First-principles data

We ran r2SCAN+rVV10 on amorphous SiBAlON (21.5 at.% Si, 11.7 at.% B, 3.3 at.% Al, 59.7 at.% O and 3.8 at.% N) (remark: a learned potential made the glass) and found that its vibrational contribution to the entropy at 300 K is 1.65 k_B per atom and its energy of zero-point motion is 111 meV per atom.
When amorphous lanthanum silicon tantalum oxide (Si/(La+Si+Ta) = 0.3, Ta/(La+Si+Ta) = 0.17) is calculated with r2SCAN+rVV10 (remark: a learned potential made the glass), the vibrational contribution to the entropy at 300 K is 2.55 k_B per atom and the energy of zero-point motion is 71.5 meV per atom.
We ran r2SCAN+rVV10 on amorphous Si0.5C0.319N0.181:H (6 at.% H, 2.497 g/cm3) (remark: a learned potential made the glass) and found that its vibrational contribution to the entropy at 300 K is 1.31 k_B per atom and its energy of zero-point motion is 106 meV per atom.
We ran r2SCAN+rVV10 on amorphous tantalum hafnium lanthanum niobium oxide (Hf/(Ta+Hf+La+Nb) = 0.26, La/(Ta+Hf+La+Nb) = 0.15, Nb/(Ta+Hf+La+Nb) = 0.11) (remark: a learned potential made the glass) and found that its vibrational contribution to the entropy at 300 K is 2.51 k_B per atom and its energy of zero-point motion is 68.6 meV per atom.